{"formula": "LaYGa2", "sg": "P4/mmm", "xc": "DFT (PBEsol)", "cell volume V (Z = 1) [Å³]": 94.71, "volume per atom [Å³]": 23.68}
{"formula": "Ni12GaAs3", "sg": "P4/mmm", "xc": "r2SCAN meta-GGA", "cell volume V (Z = 1) [Å³]": 178.2}
{"formula": "AgCuGa2Se4", "sg": "I-4", "xc": "r2SCAN meta-GGA", "cell volume V (Z = 2) [Å³]": 373.0}
{"formula": "AuGaSn", "sg": "F-43m", "xc": "PET-OMAD-S (machine-learned potential)", "cell volume V [Å³]": 261.8, "number of atoms in the cell": 12, "volume per atom [Å³]": 21.82}